Simulation summary

Task: estimate the r2SCAN result for orthorhombic Y2Ir3Si4 in Cmce, No. 64.
Answer: nearest neighbours (Ir–Si) 2.43 Å and nearest neighbours (Y–Si) 2.90 Å

Task: estimate the r²SCAN+U+rVV10 result for monoclinic MnAu2Cl8 in C2/c, No. 15.
Answer: nearest neighbours (Au–Cl) 2.28 Å and nearest neighbours (Mn–Cl) 2.53 Å

Task: estimate the r²SCAN+U result for rhombohedral La2FeSnO6 in R-3, No. 148.
Answer: nearest neighbours (Sn–O) 2.05 Å, nearest neighbours (Fe–O) 2.12 Å and nearest neighbours (La–O) 2.38 Å

Task: estimate the r²SCAN+rVV10 result for Fr2KHoCl6 in Fm-3m.
Answer: nearest neighbours (Ho–Cl) 2.60 Å, nearest neighbours (K–Cl) 2.94 Å and nearest neighbours (Fr–Cl) 3.92 Å

Q: What does r²SCAN+rVV10 give for La5GaTe4 in I4/m?
A: The nearest neighbours (La–Ga) is 3.07 Å and the nearest neighbours (La–Te) is 3.22 Å.

Q: What does r2SCAN give for rhombohedral Ba3LaAl8 in R3m, No. 160?
A: The nearest neighbours (Al–Al) is 2.92 Å, the nearest neighbours (La–Al) is 3.42 Å and the nearest neighbours (Ba–Al) is 3.43 Å.

Task: estimate the r2SCAN result for Sc7Cu2Te2 in Imm2.
Answer: nearest neighbours (Sc–Cu) 2.65 Å and nearest neighbours (Sc–Te) 2.94 Å

Q: What does r²SCAN+rVV10 give for monoclinic Na3Pm2BiTe6 in C2/m, No. 12?
A: The nearest neighbours (Bi–Te) is 3.13 Å, the nearest neighbours (Pm–Te) is 3.15 Å and the nearest neighbours (Na–Te) is 3.20 Å.

Task: estimate the r²SCAN+rVV10 result for C20H24N2O6S2 in P-1.
Answer: nearest neighbours (H–N) 1.02 Å, nearest neighbours (C–H) 1.08 Å, nearest neighbours (C–O) 1.22 Å, nearest neighbours (C–C) 1.39 Å and nearest neighbours (O–S) 1.43 Å

Q: What does r2SCAN give for monoclinic Sr2PdSi2 in C2/m, No. 12?
A: The nearest neighbours (Si–Si) is 2.32 Å, the nearest neighbours (Pd–Si) is 2.50 Å and the nearest neighbours (Sr–Si) is 3.14 Å.

Q: What does r2SCAN give for orthorhombic Sc6Rh2Sn in Immm, No. 71?
A: The nearest neighbours (Sc–Rh) is 2.54 Å and the nearest neighbours (Sc–Sn) is 2.96 Å.

Task: estimate the r²SCAN+rVV10 result for trigonal BaMgHgBi2 in P3m1, No. 156.
Answer: nearest neighbours (Hg–Bi) 2.95 Å, nearest neighbours (Mg–Bi) 2.97 Å and nearest neighbours (Ba–Bi) 3.54 Å

Task: estimate the r2SCAN result for orthorhombic La3Au4Zn4 in Immm, No. 71.
Answer: nearest neighbours (Au–Zn) 2.58 Å and nearest neighbours (La–Au) 3.24 Å

Q: What does r²SCAN+rVV10 give for orthorhombic CsInO in Cmce, No. 64?
A: The nearest neighbours (In–O) is 2.13 Å and the nearest neighbours (Cs–O) is 2.99 Å.

Task: estimate the r²SCAN+rVV10 result for Tl3Bi3VS8 in R-3m.
Answer: nearest neighbours (V–S) 2.46 Å, nearest neighbours (Bi–S) 2.79 Å and nearest neighbours (Tl–S) 3.09 Å

Q: What does r2SCAN give for rhombohedral Ba2HgO3 in R-3m, No. 166?
A: The nearest neighbours (Hg–O) is 1.96 Å and the nearest neighbours (Ba–O) is 2.67 Å.

Q: What does r2SCAN give for tetragonal FeSc4Cl5 in P4_2/nnm, No. 134?
A: The nearest neighbours (Fe–Sc) is 2.42 Å and the nearest neighbours (Sc–Cl) is 2.57 Å.

Task: estimate the r2SCAN result for hexagonal CaAu6Zn6 in P6/mmm, No. 191.
Answer: nearest neighbours (Zn–Zn) 2.66 Å, nearest neighbours (Au–Zn) 2.69 Å and nearest neighbours (Ca–Au) 3.01 Å

Q: What does r2SCAN give for orthorhombic CoIn2Sn in Cmcm, No. 63?
A: The nearest neighbours (Co–Sn) is 2.49 Å and the nearest neighbours (Co–In) is 2.68 Å.

Q: What does r2SCAN give for DyOsB4 in Pbam?
A: The nearest neighbours (B–B) is 1.71 Å, the nearest neighbours (Os–B) is 2.25 Å and the nearest neighbours (Dy–B) is 2.64 Å.

Task: estimate the r²SCAN+rVV10 result for GaCrSe3 in Cmc21.
Answer: nearest neighbours (Ga–Se) 2.36 Å and nearest neighbours (Cr–Se) 2.52 Å

Task: estimate the r²SCAN+rVV10 result for GdGaI in P-3m1.
Answer: nearest neighbours (Ga–Ga) 2.50 Å, nearest neighbours (Gd–Ga) 2.96 Å and nearest neighbours (Gd–I) 3.15 Å

Task: estimate the r²SCAN+U+rVV10 result for Tl2WBr6 in I4/m.
Answer: nearest neighbours (W–Br) 2.53 Å and nearest neighbours (Tl–Br) 3.41 Å

Q: What does r²SCAN+U+rVV10 give for CrSn2F6 in P-1?
A: The nearest neighbours (Cr–F) is 1.97 Å and the nearest neighbours (Sn–F) is 2.15 Å.